Calculated properties

Q: What does PET-OMat, harmonic (on a structure that the potential relaxed and DFT didn't) give for Ni2Mn3F10 in C2/m, #12?
A: The first phononic band gap edge ratio from a machine-learned interatomic potential (upper/lower, 1 when there is no gap) is 1, the MLIP zero-point energy E_ZPE is 46.8 meV atom⁻¹, the harmonic lattice entropy at 298 K from ML force field phonons is 368 J/(mol K) and the harmonic heat capacity at 298 K by a learned potential is 327 J/(mol K).

Q: What does a learned potential, harmonic, on a structure that the potential relaxed and DFT didn't give for LiBeSb in P63mc, #186?
A: The first phononic band gap edge ratio from a machine-learned interatomic potential (upper/lower, 1 when there is no gap) is 1.46, the MLIP zero-point energy E_ZPE is 51.0 meV atom⁻¹ and the harmonic lattice entropy at 298 K from ML force field phonons is 72.6 J/(mol K).

Task: estimate the a learned potential, harmonic, on a structure that the potential relaxed and DFT didn't result for AgCa3SbO6 in R-3c, #167 (element: Sb).
Answer: first phononic band gap edge ratio from a machine-learned interatomic potential (upper/lower, 1 when there is no gap) 1.01, MLIP zero-point energy E_ZPE 57.4 meV atom⁻¹, harmonic lattice entropy at 298 K from ML force field phonons 249 J/(mol K), centroid of the Sb partial VDOS from a machine-learned force field (MLFF) 245 cm^-1 and 1D u_rms (Sb, 298 K, ML potential) 0.059 Å

Task: estimate the a learned potential, harmonic, on a structure that the potential relaxed and DFT didn't result for Hf3Ge2 in P4/mbm, #127 (element: Ge).
Answer: first phononic band gap edge ratio from a machine-learned interatomic potential (upper/lower, 1 when there is no gap) 1.24, MLIP zero-point energy E_ZPE 28.0 meV atom⁻¹, harmonic lattice entropy at 298 K from ML force field phonons 177.0 J/(mol K), centroid of the Ge partial VDOS from a machine-learned force field (MLFF) 195 cm^-1 and 1D u_rms (Ge, 298 K, ML potential) 0.064 Å

Q: What does PET-OMat, harmonic (on a structure that the potential relaxed and DFT didn't) give for ScOsH3 in Cmcm (element: H)?
A: The first phononic band gap edge ratio from a machine-learned interatomic potential (upper/lower, 1 when there is no gap) is 1.72, the MLIP zero-point energy E_ZPE is 128.7 meV atom⁻¹, the harmonic lattice entropy at 298 K from ML force field phonons is 80.0 J/(mol K), the harmonic heat capacity at 298 K by a learned potential is 68.5 J/(mol K), the centroid of the H partial VDOS from a machine-learned force field (MLFF) is 1051 cm^-1 and the 1D u_rms (H, 298 K, ML potential) is 0.158 Å.

Q: What does a learned potential, harmonic, on a structure that the potential relaxed and DFT didn't give for Na2NiIrH6 in Fm-3m, #225 (element: H)?
A: The first phononic band gap edge ratio from a machine-learned interatomic potential (upper/lower, 1 when there is no gap) is 1.05, the MLIP zero-point energy E_ZPE is 129.6 meV atom⁻¹, the harmonic lattice entropy at 298 K from ML force field phonons is 144 J/(mol K), the MLIP frequency of the octahedral tilting mode (imaginary modes shown as negative) is 476 cm^-1, the centroid of the H partial VDOS from a machine-learned force field (MLFF) is 1045 cm^-1 and the 1D u_rms (H, 298 K, ML potential) is 0.156 Å.

Q: What does PET-OMat, harmonic (on a structure that the potential relaxed and DFT didn't) give for ThMnSbN in P4/nmm, #129 (element: N)?
A: The first phononic band gap edge ratio from a machine-learned interatomic potential (upper/lower, 1 when there is no gap) is 1.33, the MLIP zero-point energy E_ZPE is 37.7 meV atom⁻¹, the harmonic lattice entropy at 298 K from ML force field phonons is 126.8 J/(mol K), the harmonic heat capacity at 298 K by a learned potential is 90.0 J/(mol K), the centroid of the N partial VDOS from a machine-learned force field (MLFF) is 404 cm^-1 and the 1D u_rms (N, 298 K, ML potential) is 0.078 Å.

Task: estimate the PET-MAD, harmonic (on a structure that the potential relaxed and DFT didn't) result for Re3SiAs6 in Fmm2, #42 (element: Si).
Answer: first phononic band gap edge ratio from a machine-learned interatomic potential (upper/lower, 1 when there is no gap) 1.03, MLIP zero-point energy E_ZPE 34.3 meV atom⁻¹, harmonic lattice entropy at 298 K from ML force field phonons 302 J/(mol K), harmonic heat capacity at 298 K by a learned potential 232 J/(mol K), centroid of the Si partial VDOS from a machine-learned force field (MLFF) 273 cm^-1 and 1D u_rms (Si, 298 K, ML potential) 0.072 Å

Task: estimate the a learned potential, harmonic, on a structure that the potential relaxed and DFT didn't result for KCuHg2S3 in Cc, #9 (element: K).
Answer: first phononic band gap edge ratio from a machine-learned interatomic potential (upper/lower, 1 when there is no gap) 1.07, MLIP zero-point energy E_ZPE 28.5 meV atom⁻¹, harmonic lattice entropy at 298 K from ML force field phonons 285.6 J/(mol K), centroid of the K partial VDOS from a machine-learned force field (MLFF) 114 cm^-1 and 1D u_rms (K, 298 K, ML potential) 0.155 Å

Q: What does a learned potential, harmonic, on a structure that the potential relaxed and DFT didn't give for GeSb2O5 in P21/c, #14?
A: The first phononic band gap edge ratio from a machine-learned interatomic potential (upper/lower, 1 when there is no gap) is 1.12, the MLIP zero-point energy E_ZPE is 68.3 meV atom⁻¹ and the harmonic lattice entropy at 298 K from ML force field phonons is 172.8 J/(mol K).

Q: What does a learned potential, harmonic, on a structure that the potential relaxed and DFT didn't give for two-layer pseudowollastonite (CaSiO3) in C2/c, #15?
A: The first phononic band gap edge ratio from a machine-learned interatomic potential (upper/lower, 1 when there is no gap) is 1.02, the MLIP zero-point energy E_ZPE is 85.3 meV atom⁻¹ and the harmonic lattice entropy at 298 K from ML force field phonons is 85.5 J/(mol K).
Measurements on it find a standard entropy of 85.279 J/(mol K) (pseudowollastonite, 298 K).

Q: What does PET-OMat, harmonic (on a structure that the potential relaxed and DFT didn't) give for K3Fe4S6 in C2/m, #12?
A: The first phononic band gap edge ratio from a machine-learned interatomic potential (upper/lower, 1 when there is no gap) is 1.05, the MLIP zero-point energy E_ZPE is 34.9 meV atom⁻¹, the harmonic lattice entropy at 298 K from ML force field phonons is 426 J/(mol K) and the harmonic heat capacity at 298 K by a learned potential is 298 J/(mol K).

Task: estimate the PET-MAD, harmonic (on a structure that the potential relaxed and DFT didn't) result for Rb2K7Cl9 in Amm2, #38.
Answer: first phononic band gap edge ratio from a machine-learned interatomic potential (upper/lower, 1 when there is no gap) 1, MLIP zero-point energy E_ZPE 20.9 meV atom⁻¹, harmonic lattice entropy at 298 K from ML force field phonons 770 J/(mol K) and harmonic heat capacity at 298 K by a learned potential 437 J/(mol K)

Task: estimate the a learned potential, harmonic, on a structure that the potential relaxed and DFT didn't result for LiBF4 in C2221.
Answer: first phononic band gap edge ratio from a machine-learned interatomic potential (upper/lower, 1 when there is no gap) 1.1, MLIP zero-point energy E_ZPE 85.9 meV atom⁻¹ and harmonic lattice entropy at 298 K from ML force field phonons 132.6 J/(mol K)

Q: What does PET-OMat, harmonic, on a structure that the potential relaxed and DFT didn't give for scheelite-type SrMoO4 in I41/a (element: Mo)?
A: The first phononic band gap edge ratio from a machine-learned interatomic potential (upper/lower, 1 when there is no gap) is 1.11, the MLIP zero-point energy E_ZPE is 61.6 meV atom⁻¹, the harmonic lattice entropy at 298 K from ML force field phonons is 144.6 J/(mol K), the centroid of the Mo partial VDOS from a machine-learned force field (MLFF) is 269 cm^-1, the average spring constant of molybdenum atoms from a machine-learned force field (MLFF) is 810 N/m and the 1D u_rms (Mo, 0 K, ML potential) is 0.0374 Å.
Experiment gives it a standard entropy of 30.8 cal/(mol K) (298 K).

Task: estimate the PET-MAD, harmonic (on a structure that the potential relaxed and DFT didn't) result for NbNS in R-3m, #166.
Answer: first phononic band gap edge ratio from a machine-learned interatomic potential (upper/lower, 1 when there is no gap) 1.11, MLIP zero-point energy E_ZPE 60.6 meV atom⁻¹, harmonic lattice entropy at 298 K from ML force field phonons 61.5 J/(mol K) and harmonic heat capacity at 298 K by a learned potential 59.7 J/(mol K)

Task: estimate the a learned potential, harmonic, on a structure that the potential relaxed and DFT didn't result for Zn2AlSbN4 in Pc, #7 (element: Sb).
Answer: first phononic band gap edge ratio from a machine-learned interatomic potential (upper/lower, 1 when there is no gap) 1.31, MLIP zero-point energy E_ZPE 77.5 meV atom⁻¹, harmonic lattice entropy at 298 K from ML force field phonons 135.2 J/(mol K), centroid of the Sb partial VDOS from a machine-learned force field (MLFF) 220 cm^-1 and 1D u_rms (Sb, 298 K, ML potential) 0.055 Å

Task: estimate the PET-MAD, harmonic (on a structure that the potential relaxed and DFT didn't) result for HgBe3Te4 in I-42m.
Answer: first phononic band gap edge ratio from a machine-learned interatomic potential (upper/lower, 1 when there is no gap) 2.13, MLIP zero-point energy E_ZPE 40.1 meV atom⁻¹, harmonic lattice entropy at 298 K from ML force field phonons 267.2 J/(mol K) and harmonic heat capacity at 298 K by a learned potential 176.8 J/(mol K)

Q: What does a learned potential, harmonic, on a structure that the potential relaxed and DFT didn't give for KCu3S2 in P-3m1, #164 (element: K)?
A: The first phononic band gap edge ratio from a machine-learned interatomic potential (upper/lower, 1 when there is no gap) is 1.4, the MLIP zero-point energy E_ZPE is 32.4 meV atom⁻¹, the harmonic lattice entropy at 298 K from ML force field phonons is 220.2 J/(mol K), the centroid of the K partial VDOS from a machine-learned force field (MLFF) is 96 cm^-1 and the 1D u_rms (K, 298 K, ML potential) is 0.168 Å.

Q: What does a learned potential, harmonic, on a structure that the potential relaxed and DFT didn't give for RbYTe2 in P63/mmc, #194 (element: Rb)?
A: The first phononic band gap edge ratio from a machine-learned interatomic potential (upper/lower, 1 when there is no gap) is 1, the MLIP zero-point energy E_ZPE is 18.6 meV atom⁻¹, the harmonic lattice entropy at 298 K from ML force field phonons is 182.4 J/(mol K), the centroid of the Rb partial VDOS from a machine-learned force field (MLFF) is 77 cm^-1 and the 1D u_rms (Rb, 298 K, ML potential) is 0.138 Å.

Q: What does a learned potential, harmonic, on a structure that the potential relaxed and DFT didn't give for Sr3RuC4N4 in P1, #1?
A: The first phononic band gap edge ratio from a machine-learned interatomic potential (upper/lower, 1 when there is no gap) is 1.32, the MLIP zero-point energy E_ZPE is 83.4 meV atom⁻¹ and the harmonic lattice entropy at 298 K from ML force field phonons is 287 J/(mol K).

Q: What does PET-MAD, harmonic (on a structure that the potential relaxed and DFT didn't) give for KGeBr3 in P213, #198?
A: The first phononic band gap edge ratio from a machine-learned interatomic potential (upper/lower, 1 when there is no gap) is 1.06, the MLIP zero-point energy E_ZPE is 17.2 meV atom⁻¹, the harmonic lattice entropy at 298 K from ML force field phonons is 259.0 J/(mol K) and the harmonic heat capacity at 298 K by a learned potential is 122.0 J/(mol K).

Task: estimate the PET-MAD, harmonic (on a structure that the potential relaxed and DFT didn't) result for ZrTiTe4 in P-3m1, #164.
Answer: first phononic band gap edge ratio from a machine-learned interatomic potential (upper/lower, 1 when there is no gap) 1, MLIP zero-point energy E_ZPE 21.2 meV atom⁻¹, harmonic lattice entropy at 298 K from ML force field phonons 257.4 J/(mol K) and harmonic heat capacity at 298 K by a learned potential 145.2 J/(mol K)

Q: What does a learned potential, harmonic, on a structure that the potential relaxed and DFT didn't give for LuPdCd in P-62m?
A: The first phononic band gap edge ratio from a machine-learned interatomic potential (upper/lower, 1 when there is no gap) is 1.07, the MLIP zero-point energy E_ZPE is 19.4 meV atom⁻¹ and the harmonic lattice entropy at 298 K from ML force field phonons is 133.2 J/(mol K).

Task: estimate the a learned potential, harmonic, on a structure that the potential relaxed and DFT didn't result for CsSrTaO4 in P4/nmm, #129.
Answer: first phononic band gap edge ratio from a machine-learned interatomic potential (upper/lower, 1 when there is no gap) 1.08, MLIP zero-point energy E_ZPE 53.2 meV atom⁻¹ and harmonic lattice entropy at 298 K from ML force field phonons 186.2 J/(mol K)

Task: estimate the a learned potential, harmonic, on a structure that the potential relaxed and DFT didn't result for HfIrSi in P-62m, #189.
Answer: first phononic band gap edge ratio from a machine-learned interatomic potential (upper/lower, 1 when there is no gap) 1.04, MLIP zero-point energy E_ZPE 38.0 meV atom⁻¹ and harmonic lattice entropy at 298 K from ML force field phonons 93.9 J/(mol K)

Q: What does PET-MAD, harmonic (on a structure that the potential relaxed and DFT didn't) give for ThTc2Ru2B4 in P42 (element: Th)?
A: The first phononic band gap edge ratio from a machine-learned interatomic potential (upper/lower, 1 when there is no gap) is 1.22, the MLIP zero-point energy E_ZPE is 57.5 meV atom⁻¹, the harmonic lattice entropy at 298 K from ML force field phonons is 207.9 J/(mol K), the harmonic heat capacity at 298 K by a learned potential is 181.8 J/(mol K), the centroid of the Th partial VDOS from a machine-learned force field (MLFF) is 91 cm^-1 and the 1D u_rms (Th, 298 K, ML potential) is 0.074 Å.

Q: What does a learned potential, harmonic, on a structure that the potential relaxed and DFT didn't give for Li4PbO4 in P-43m, #215?
A: The first phononic band gap edge ratio from a machine-learned interatomic potential (upper/lower, 1 when there is no gap) is 1.61, the MLIP zero-point energy E_ZPE is 75.6 meV atom⁻¹ and the harmonic lattice entropy at 298 K from ML force field phonons is 143.1 J/(mol K).

Q: What does a learned potential, harmonic, on a structure that the potential relaxed and DFT didn't give for Ba5O4(O2) in Cm, #8?
A: The first phononic band gap edge ratio from a machine-learned interatomic potential (upper/lower, 1 when there is no gap) is 2.16, the MLIP zero-point energy E_ZPE is 37.4 meV atom⁻¹ and the harmonic lattice entropy at 298 K from ML force field phonons is 362 J/(mol K).

Task: estimate the a learned potential, harmonic, on a structure that the potential relaxed and DFT didn't result for Pb5Bi3Te10 in P-3m1.
Answer: first phononic band gap edge ratio from a machine-learned interatomic potential (upper/lower, 1 when there is no gap) 1, MLIP zero-point energy E_ZPE 13.7 meV atom⁻¹ and harmonic lattice entropy at 298 K from ML force field phonons 959 J/(mol K)

Task: estimate the PET-OMAD, harmonic (on a structure that the potential relaxed and DFT didn't) result for BaB2Te4 in I422, #97 (element: Ba).
Answer: first phononic band gap edge ratio from a machine-learned interatomic potential (upper/lower, 1 when there is no gap) 2.81, MLIP zero-point energy E_ZPE 39.7 meV atom⁻¹, harmonic lattice entropy at 298 K from ML force field phonons 259.0 J/(mol K), harmonic heat capacity at 298 K by a learned potential 152.6 J/(mol K), centroid of the Ba partial VDOS from a machine-learned force field (MLFF) 80 cm^-1 and 1D u_rms (Ba, 298 K, ML potential) 0.130 Å

Task: estimate the a learned potential, harmonic, on a structure that the potential relaxed and DFT didn't result for ScOsSn in P-62m (element: Sn).
Answer: first phononic band gap edge ratio from a machine-learned interatomic potential (upper/lower, 1 when there is no gap) 1, MLIP zero-point energy E_ZPE 29.2 meV atom⁻¹, harmonic lattice entropy at 298 K from ML force field phonons 103.5 J/(mol K), centroid of the Sn partial VDOS from a machine-learned force field (MLFF) 150 cm^-1 and 1D u_rms (Sn, 298 K, ML potential) 0.068 Å